DFT results

We ran DFT-HSE06 on strontium hexahydroxozincate (#14) and found that its electronic contribution to the dielectric constant is 2.85, its n is 1.69, its birefringence Δn is 0.009, its sub-gap reflectivity R is 0.066 and its electronic polarizability αe is 13.0 Å³ per formula unit.
We ran DFT-HSE06 on Bi(TeO3)F (Pca21) and found that its electronic contribution to the dielectric constant is 4.37, its n is 2.09, its birefringence Δn is 0.087, its sub-gap reflectivity R is 0.124 and its electronic polarizability αe is 11.5 Å³ per formula unit.
We ran DFT-HSE06 on LaAs₃O₉ (#20) and found that its electronic contribution to the dielectric constant is 2.87, its n is 1.69, its birefringence Δn is 0.072, its sub-gap reflectivity R is 0.066 and its electronic polarizability αe is 18.5 Å³ per formula unit.
When YCuS2 (P2/m) is calculated with DFT-r2SCAN, the electronic contribution to the dielectric constant is 7.49, the phonon contribution to the static permittivity is 6.53, the n is 2.74, the birefringence Δn is 0.112, the sub-gap reflectivity R is 0.216 and the electronic polarizability αe is 13.3 Å³ per formula unit.
When CaPtGeO₆ (#163) is calculated with PBEsol+U, the electronic contribution to the dielectric constant is 22.8, the phonon contribution to the static permittivity is 6.15, the n is 4.77, the birefringence Δn is 1.839, the sub-gap reflectivity R is 0.427 and the electronic polarizability αe is 23.4 Å³ per formula unit.
When Dion–Jacobson layered perovskite CsSr₂Nb₃O₁₀ is calculated with DFT-HSE06, the electronic contribution to the dielectric constant is 4.02, the n is 2.01, the birefringence Δn is 0.097, the sub-gap reflectivity R is 0.112 and the electronic polarizability αe is 28.7 Å³ per formula unit.
We ran DFT-HSE06 on Cs2TeOF4 (Cmcm) and found that its electronic contribution to the dielectric constant is 2.39, its n is 1.55, its birefringence Δn is 0.044, its sub-gap reflectivity R is 0.046 and its electronic polarizability αe is 13.2 Å³ per formula unit.
We ran DFT-HSE06 on calcium selenogallate (#66) and found that its electronic contribution to the dielectric constant is 6.16, its n is 2.48, its birefringence Δn is 0.319, its sub-gap reflectivity R is 0.181 and its electronic polarizability αe is 26.3 Å³ per formula unit.
When Sr₂Si₅N₈ (#31) is calculated with DFT-r2SCAN, the electronic contribution to the dielectric constant is 4.27, the phonon contribution to the static permittivity is 8.15, the n is 2.07, the birefringence Δn is 0.020, the sub-gap reflectivity R is 0.121 and the electronic polarizability αe is 22.6 Å³ per formula unit.
When RbZnTiOF₅ (#74) is calculated with PBE0, the electronic contribution to the dielectric constant is 2.58, the lowest zone-centre optical mode frequency is -276 cm⁻¹ and the maximum zone-center phonon frequency with LO-TO splitting is 897 cm⁻¹.
When KZnSb (#187) is calculated with DFT-HSE06, the electronic contribution to the dielectric constant is 8.36, the n is 2.89, the birefringence Δn is 1.156, the sub-gap reflectivity R is 0.236 and the electronic polarizability αe is 15.7 Å³ per formula unit.
We ran DFT-r2SCAN on olivine-type LiScGeO₄ and found that its electronic contribution to the dielectric constant is 3.47, its phonon contribution to the static permittivity is 9.63, its n is 1.86, its birefringence Δn is 0.038, its sub-gap reflectivity R is 0.091 and its electronic polarizability αe is 8.54 Å³ per formula unit.
We ran r²SCAN and r²SCAN+rVV10 on Sr₂CaSnSe₄ (#10) and found that its electronic contribution to the dielectric constant is 6.46, its phonon contribution to the static permittivity is 16.0, its n is 2.54, its birefringence Δn is 0.103, its sub-gap reflectivity R is 0.189 and its electronic polarizability αe is 35.2 Å³ per formula unit.
We ran DFT-r2SCAN on CaZn(SO₄)₂ (#12) (remark: has imaginary modes) and found that its electronic contribution to the dielectric constant is 2.67, its n is 1.63, its birefringence Δn is 0.015, its sub-gap reflectivity R is 0.058, its electronic polarizability αe is 12.6 Å³ per formula unit and its highest polar LO phonon frequency is 1269 cm⁻¹.
When palladium(II) selenate (#15) is calculated with DFT-r2SCAN, the electronic contribution to the dielectric constant is 4.09, the phonon contribution to the static permittivity is 1.63, the n is 2.02, the birefringence Δn is 0.269, the sub-gap reflectivity R is 0.115 and the electronic polarizability αe is 11.2 Å³ per formula unit.
We ran DFT-HSE06 on LHO (#4) and found that its electronic contribution to the dielectric constant is 4.07, its n is 2.02, its birefringence Δn is 0.055, its sub-gap reflectivity R is 0.114 and its electronic polarizability αe is 18.9 Å³ per formula unit.
We ran DFT-HSE06 on lithium hydrogen selenite (#19) and found that its electronic contribution to the dielectric constant is 2.58, its n is 1.61, its birefringence Δn is 0.082, its sub-gap reflectivity R is 0.054 and its electronic polarizability αe is 6.09 Å³ per formula unit.
When Co₂Si(P₂O₇)₂ (#15) is calculated with r²SCAN+U and HSE06, the electronic contribution to the dielectric constant is 2.63, the phonon contribution to the static permittivity is 3.44, the n is 1.62, the birefringence Δn is 0.021, the sub-gap reflectivity R is 0.056 and the electronic polarizability αe is 21.1 Å³ per formula unit.
When Mg₂Ga₂Se₂S₃ (#164) is calculated with DFT-HSE06, the electronic contribution to the dielectric constant is 5.47, the n is 2.34, the birefringence Δn is 0.097, the sub-gap reflectivity R is 0.161 and the electronic polarizability αe is 27.4 Å³ per formula unit.
In experiments on TiO2 (rutile, P42/mnm), the electronic permittivity is 7.3 (square of refractive index). When titanium(IV) oxide (#12) is calculated with B3LYP, the electronic contribution to the dielectric constant is 4.01, the lowest zone-centre optical mode frequency is -27 cm⁻¹ and the maximum zone-center phonon frequency with LO-TO splitting is 873 cm⁻¹.
We ran DFT-r2SCAN on Li₂BaMg(PO₄)₂ (#147) and found that its electronic contribution to the dielectric constant is 2.80, its phonon contribution to the static permittivity is 5.63, its n is 1.67, its birefringence Δn is 0.018, its sub-gap reflectivity R is 0.063 and its electronic polarizability αe is 13.9 Å³ per formula unit.
We ran DFT-HSE06 on zinc metagermanate ilmenite and found that its electronic contribution to the dielectric constant is 3.81, its n is 1.95, its birefringence Δn is 0.045, its sub-gap reflectivity R is 0.104 and its electronic polarizability αe is 5.69 Å³ per formula unit.
When Ba₆SrZr(BO₃)₆ (#148) is calculated with DFT-r2SCAN, the electronic contribution to the dielectric constant is 3.16, the phonon contribution to the static permittivity is 8.76, the n is 1.78, the birefringence Δn is 0.014, the sub-gap reflectivity R is 0.078 and the electronic polarizability αe is 46.8 Å³ per formula unit.
When YAgSe₂ (#19) is calculated with DFT-HSE06, the electronic contribution to the dielectric constant is 7.13, the n is 2.67, the birefringence Δn is 0.123, the sub-gap reflectivity R is 0.207 and the electronic polarizability αe is 16.0 Å³ per formula unit.